1. α-PbO2-type SnO<sub>2</sub> in Pbcn, Ag-on-Sn substitution (AgSn), 1 out of 8: r2SCAN+D3(BJ)-ATM (remark: doubtful: it includes the strain energy of another functional's geometry) energy of substitution 7.31 eV